Simulation summary

- calcium nickel carbide Ca4Ni3C5 (space group C2/m): r2SCAN shear modulus 35.4 GPa, Young's modulus 93.5 GPa, Poisson ratio 0.32, density 3.54 g/cm³, hydrostatic bulk modulus 86.0 GPa, universal anisotropy index 3.1
- LiSi2B (space group P4_2/nmc), p-type carriers: HSE06+SOC Seebeck coefficient at 600 K (doping 1e+18 per cm³) 435 μV/K, Seebeck coefficient at 600 K (doping 1e+19 per cm³) 245 μV/K, Seebeck coefficient at 600 K (doping 1e+20 per cm³) 126 μV/K, Seebeck coefficient at 600 K (doping 1e+21 per cm³) 114 μV/K
- magnesium silver tin selenide MgAg2SnSe4 (space group I-42m), (100) biaxial strain, ε = +1%: PBEsol lowest optical phonon at the zone centre (negative if imaginary) 30.57 cm⁻¹
- CuAgBi (space group P63mc): PET-OMAD-S (machine-learned potential) (remark: doubtful: it relaxed to a cell whose proportions differ from the given one's by over 8%) lowest optical phonon at the zone centre (negative if imaginary) 31.49 cm⁻¹
- cadmium beryllium sulfide CdBeS2 (space group I-42d), Li-on-Cd substitution (LiCd): DD-RSH-CAM transition level above valence band (+1/-1) 0.82 eV, transition level below conduction band (+1/-1) 3.25 eV
- TiW3Fe8 intermetallic (space group P3m1): r2SCAN states at the Fermi level per eV per atom of its element (Ti 3d) 1.32, states at the Fermi level per eV per atom of its element (W 5d) 1.20, states at the Fermi level per eV per atom of its element (Fe 3d) 0.57
- La3GaCrS7 (space group P63): r2SCAN (remark: has imaginary modes; without LO-TO splitting) highest zone-center phonon frequency 382 cm-1
- K3Ca(CO3)(PO4) (space group P2_1/m): r2SCAN volume 15.3 Å³/atom
- TiRuP (space group Pnma), 99Ru Mössbauer spectrum: r2SCAN isomer shift against Ru metal (Ru) -0.30 mm/s, quadrupole coupling (Ru) 0.26 mm/s, field gradient Vzz (Ru) 3.30 ×10²¹ V/m², field gradient's asymmetry (Ru) 0.11
- Ca2CuFeO3S (space group P4/nmm), (001)-oriented surface, top layer half a plane of Cu, then S: r2SCAN moment within spheres of topmost atoms (Fe) 3.59 μB
- cesium potassium copper arsenide CsK2Cu3As2 (space group R-3m): r2SCAN+rVV10 field gradient Vzz (Cs) -5.60 ×10²¹ V/m², field gradient's asymmetry (Cs) 0.00, quadrupole coupling size (Cs) 0.464 MHz, highest NQR line (Cs) 0.099 MHz, field gradient Vzz (K) 1.25 ×10²¹ V/m², field gradient's asymmetry (K) 0.00
- BaNiAl intermetallic (space group P2_13): r2SCAN mean Bader charge (Ba) 1.13 e, mean Bader charge (Ni) -1.96 e, mean Bader charge (Al) 0.82 e
- Ba6TeSe2S3 (space group C2/m): r2SCAN+rVV10 electron density of states mass 1.0 m_e, effective density of conduction states at 300 K 2.6e+19 per cm³, distance to the next conduction band 0.49 eV, hole mass 0.77 m_e, hole density of states mass 1.1 m_e, effective density of valence states at 300 K 3.1e+19 per cm³
- ZnAlPSe (space group R3m), at T = 600 K: r2SCAN cubic forces at classical thermal displacements percent of harmonic 25, four phonon percent of heat carrying phonons scattering 21, tunnelling percent of conductivity 1
- silver tetrafluoroaurate (100) with a titanium dioxide (112) (I4_1/amd) overlayer: r2SCAN+rVV10 with HSE06 band edges valence offset (film less substrate) -0.0349 eV, conduction offset (film less substrate) 1.26 eV
- Hf2Cu5Zn5 intermetallic (space group Pmmm): r2SCAN states at Fermi level with spin-orbit coupling 0.30 per eV per atom, cohesive energy with spin-orbit coupling 3.41 eV/atom
- LaMn3O4 (space group Pm-3n): HSE06 formation energy -2.01 eV/atom
- As2Te2S (space group P-1), n-type conduction: r2SCAN+SOC (remark: The undoped crystal's own electrons and holes change the coefficient by 10 μV/K or more up to 10¹⁸ per cm³ at 600 K and up to 10¹⁹ at 900 K, and the second set's often at heavier doping and lower temperature too. Those values hang on the gap, and on giving electrons and holes the same relaxation time. r2SCAN usually makes a gap too narrow. HSE06 gives these bands a gap of 0.74 eV) highest power factor over relaxation time (300 K) 13 ×10¹⁰ W/(m K² s), highest power factor over relaxation time (600 K) 32 ×10¹⁰ W/(m K² s), highest power factor over relaxation time (900 K) 46 ×10¹⁰ W/(m K² s)
- ScZr2Al intermetallic (space group I-4m2): PBEsol lowest optical phonon at the zone centre (negative if imaginary) 121.4 cm⁻¹, resistivity from phonons at 300 K (in the basal plane) 59.69 μΩ cm, resistivity from phonons at 300 K (along c) 65.22 μΩ cm, electron-phonon coupling constant λ 0.369, electrons' mean free path at 300 K 3.973 nm
- SnSiC (space group Imm2), on the lattice of GeSiC: HSE06 lowest optical phonon at the zone centre (negative if imaginary) 46.82 cm⁻¹
- hafnium titanium platinum antimonide HfTi2Pt4Sb4 (space group I-42m): r2SCAN+SOC (remark: The undoped crystal's own electrons and holes change the coefficient by 10 μV/K or more up to 10¹⁹ per cm³ at 900 K, and the second set's often at heavier doping and lower temperature too. Those values hang on the gap, and on giving electrons and holes the same relaxation time. HSE06 gives these bands a gap of 1.36 eV) undoped conductivity over relaxation time (600 K) 0.0011 ×10¹⁸ per Ω m s, undoped conductivity over relaxation time (900 K) 0.040 ×10¹⁸ per Ω m s
- PdCrIrO6 (space group P-31c): r2SCAN formation energy -1.13 eV/atom
- Ta2W3V4 (space group P-3m1): r2SCAN calculated band gap 0.00 eV
- rubidium lithium hafnium sulfide RbLiHfS3 (space group Cmcm), Co-on-Hf substitution (CoHf): HSE06 transition level above valence band (+1/-1) 0.71 eV, transition level below conduction band (+1/-1) 1.80 eV, transition level above valence band (-1/-2) 0.87 eV, transition level below conduction band (-1/-2) 1.64 eV